Ba$_{4}$Sb$_{2}$N (#139) was studied in r2SCAN+rVV10, where its energy above hull equals 85 meV/atom, its cohesive energy equals 3.86 eV/atom, its states at Fermi level equals 0.45 per eV per atom, its unenhanced Sommerfeld coefficient equals 7.35 mJ/(mol K²), its density equals 5.27 g/cm³ and its formation energy with spin-orbit coupling equals -1.108 eV/atom.
Y$_{2}$NbRh$_{5}$Zn$_{2}$ (#127) was studied in DFT-r2SCAN, where its energy above hull equals 37 meV/atom, its cohesive energy equals 5.15 eV/atom, its states at Fermi level equals 0.36 per eV per atom, its unenhanced Sommerfeld coefficient equals 8.6 mJ/(mol K²) and its density equals 9.11 g/cm³.
Within r2SCAN+U, CeBi₂O₄Te (P4/mmm, tetragonal) is found to have an energy above hull of 19 meV/atom, a states at Fermi level of 0.32 per eV per atom, an unenhanced Sommerfeld coefficient of 6.08 mJ/(mol K²) and a density of 8.72 g/cm³.
Within DFT-r2SCAN, LaSc$_{2}$Ag (#123) is found to have an energy above hull of 60 meV/atom, a cohesive energy of 3.80 eV/atom, a states at Fermi level of 1.01 per eV per atom, an unenhanced Sommerfeld coefficient of 9.48 mJ/(mol K²) and a density of 5.53 g/cm³.
SrCuSn$_{2}$Se$_{4}$ (#63) was studied in r2SCAN+rVV10, where its energy above hull equals 70 meV/atom, its cohesive energy equals 3.81 eV/atom, its states at Fermi level equals 0.29 per eV per atom, its unenhanced Sommerfeld coefficient equals 5.44 mJ/(mol K²), its density equals 5.82 g/cm³ and its formation energy with spin-orbit coupling equals -0.831 eV/atom.
Lu$_{2}$PdAg (#123) ([110] axis strained uniaxially by +1%) was studied in PBEsol+DMFT, where its electronic heat capacity coefficient γ equals 6.064 mJ/(mol K²).
Within PBEsol+DMFT, LaFeSnN (#129) is found to have an electronic heat capacity coefficient γ of 71.28 mJ/(mol K²).
Mg$_{8}$Zn (#139) was studied in DFT-r2SCAN, where its energy above hull equals 42 meV/atom, its cohesive energy equals 1.67 eV/atom, its states at Fermi level equals 0.40 per eV per atom, its unenhanced Sommerfeld coefficient equals 8.55 mJ/(mol K²) and its density equals 2.24 g/cm³.
Within DFT-r2SCAN, BaO (#216) is found to have a mean linear thermal expansion coefficient at 300 K of 3.413 10⁻⁶/K, a mean Grüneisen parameter at 300 K of 0.372, a heat capacity at constant pressure at 300 K of 45.66 J/(mol K) and an entropy at 298.15 K of 69.10 J/(mol K). When BaO (Fm-3m) is measured, the heat capacity is 47 J/(mol K) (298 K) and the standard entropy is 70.2 J/(mol K) (298 K). When BaO (cubic, Fm-3m) is measured, the linear thermal expansion coefficient is 17.8 10⁻⁶/K. When BaO (rock salt, Fm-3m) is measured, the Grüneisen parameter is 1.555 (280 K).
Within DFT-r2SCAN, Mg$_{6}$AuIn (#123) is found to have an energy above hull of 56 meV/atom, a cohesive energy of 2.23 eV/atom, a states at Fermi level of 0.33 per eV per atom, an unenhanced Sommerfeld coefficient of 6.32 mJ/(mol K²), a density of 4.64 g/cm³ and a formation energy with spin-orbit coupling of -0.224 eV/atom.
Within DFT-r2SCAN, MgCu8Zn2 (Immm) is found to have an energy above hull of 95 meV/atom, a cohesive energy of 3.25 eV/atom, a states at Fermi level of 0.28 per eV per atom, an unenhanced Sommerfeld coefficient of 7.3 mJ/(mol K²) and a density of 7.86 g/cm³.
Cu$_{2}$TiS$_{4}$ (#74) was studied in DFT-r2SCAN, where its energy above hull equals 46 meV/atom, its cohesive energy equals 4.23 eV/atom, its states at Fermi level equals 0.18 per eV per atom, its unenhanced Sommerfeld coefficient equals 3.01 mJ/(mol K²) and its density equals 4.05 g/cm³.
Within DFT-PBEsol, ordered Mg$_{0.5}$Cd$_{0.5}$S$_{0.5}$Se$_{0.5}$ (#25) is found to have a lowest optical phonon at the zone centre (negative if imaginary) of 62.66 cm⁻¹, a mean linear thermal expansion coefficient at 300 K of 3.768 10⁻⁶/K, a mean Grüneisen parameter at 300 K of 0.407, a heat capacity at constant pressure at 300 K of 46.18 J/(mol K) and an entropy at 298.15 K of 69.40 J/(mol K).
Within DFT-r2SCAN, BaPtTeO$_{6}$ (#149) is found to have an isochoric heat capacity (50 K) of 34.2 J/(mol K), an isochoric heat capacity (100 K) of 72.0 J/(mol K), an isochoric heat capacity (200 K) of 130.5 J/(mol K), an isochoric heat capacity (298 K) of 167.4 J/(mol K), an isochoric heat capacity (600 K) of 206.1 J/(mol K) and an isochoric heat capacity (1000 K) of 217.8 J/(mol K).
Within DFT-r2SCAN, NbVIr$_{2}$ (#123) is found to have an energy above hull of 30 meV/atom, a cohesive energy of 6.92 eV/atom, a states at Fermi level of 0.67 per eV per atom, an unenhanced Sommerfeld coefficient of 6.36 mJ/(mol K²), a density of 14.69 g/cm³ and a formation energy with spin-orbit coupling of -0.582 eV/atom.
LiH$_{2}$PO$_{4}$ (#33) was studied in DFT-r2SCAN, where its isochoric heat capacity (50 K) equals 16.8 J/(mol K), its isochoric heat capacity (100 K) equals 39.2 J/(mol K), its isochoric heat capacity (200 K) equals 76.8 J/(mol K), its isochoric heat capacity (298 K) equals 104.8 J/(mol K), its isochoric heat capacity (600 K) equals 150.4 J/(mol K) and its isochoric heat capacity (1000 K) equals 172.8 J/(mol K).